DFT results

1. BiSbTeSe2 (space group No. 160): r²SCAN+D4 unit cell volume (hexagonal axes) 453.4 Å³, number of atoms in the cell 15
2. NaRuO3 (space group No. 74): r²SCAN unit cell volume (Z = 4) 215.2 Å³
3. MgCuAl (space group No. 74): r²SCAN unit cell volume (12 atoms) 186.0 Å³
4. layered LiCoO2 (space group No. 166): r²SCAN unit cell volume (hexagonal axes, Z = 3) 95.28 Å³
5. CaCrCoC2 (space group No. 119): LDA cell volume V 116.3 Å³, number of formula units Z 2, volume per atom 11.63 Å³
6. SbICl8 (space group No. 8): optB86b-vdW unit cell volume (Z = 2) 624.6 Å³
7. Cd4S3Te (space group Cmmm): r²SCAN volume of the conventional unit cell (16 atoms) 357.5 Å³, volume per atom 22.35 Å³
8. Bi2CrSbS6 (space group P21/m): r²SCAN+rVV10 conventional cell volume 1872 Å³, number of atoms in the cell 80